First-principles data

r2SCAN meta-GGA predicts that hexagonal Ga3 Pt1 Sr2(10$\bar{1}$2) surface (P$\bar{6}$m2) (outermost layer PtGa, subsurface Sr and, on the other side, outermost layer 2 Ga, subsurface Sr) has a mean specific surface energy of 0.78 J m-2 and an azimuthally averaged mean surface stress (tensile > 0) of 0.3 N/m.

r2SCAN meta-GGA gives tetragonal B2 C1 Ni2 Tb1(101) surface (I4/mmm) (outermost layer Tb, subsurface Ni and, on the other side, outermost layer Ni, subsurface B) a mean specific surface energy of 2.35 J m-2 and an azimuthally averaged mean surface stress (tensile > 0) of 0.9 N/m.

r2SCAN meta-GGA gives orthorhombic P7 Pd9 Zr5(011) surface (Amm2) (outermost layer Zr (out of ZrPdP), subsurface Pd and, on the other side, outermost layer Zr, subsurface PdP (out of ZrPdP) and P) a mean specific surface energy of 1.52 J m-2 and an azimuthally averaged mean surface stress (tensile > 0) of 1.8 N/m.

r2SCAN meta-GGA gives the (010) surface of NdNiAl4 (Cmcm) (ending in 2 Al over Al and, on the other side, ending in Al over Nd) a mean specific surface energy of 1.42 J m-2 and an azimuthally averaged mean surface stress (tensile > 0) of 0.3 N/m.

r2SCAN meta-GGA gives orthorhombic Fe3 Ga2 Mn3(001) surface (Pmmm) (outermost layer MnFe, subsurface MnGa and, on the other side, outermost layer MnGa, subsurface 2 Fe) a mean specific surface energy of 1.86 J m-2 and an azimuthally averaged mean surface stress (tensile > 0) of 1.4 N/m.

r2SCAN meta-GGA predicts that rhombohedral Mg1 O6 Pt1 Sr3(01$\bar{1}$2) surface (R$\bar{3}$c) (outermost layer O, subsurface SrMg and, on the other side, outermost layer O, subsurface Sr) has a mean specific surface energy of 1.50 J m-2, a filled surface-state level above E$_v$ of 0.13 eV, an energy of the lowest unoccupied surface state below the CBM of 2.07 eV and an azimuthally averaged mean surface stress (tensile > 0) of -0.4 N/m.

r2SCAN meta-GGA gives monoclinic Ag1 Au4 Mg1(001) surface (C2/m) (outermost layer MgAu$_2$, subsurface AgAu$_2$ and, on the other side, outermost layer AgAu$_2$, subsurface MgAu$_2$) a mean specific surface energy of 0.87 J m-2 and an azimuthally averaged mean surface stress (tensile > 0) of 2.1 N/m.

r2SCAN meta-GGA predicts that the (010) surface of BaAl2O4 (P212121) (ending in Ba2O2 over 2 Al and, on the other side, ending in 2 Al over 2 O, pattern: 2 of 2 that end so) has a mean specific surface energy of 1.22 J m-2, a filled surface-state level above E$_v$ of 0.88 eV and an azimuthally averaged mean surface stress (tensile > 0) of -0.1 N/m.